Calculated properties

r2SCAN+rVV10 run on Mg2SnSe4 (I-4) finished: net moment per formula unit = 0.00 μB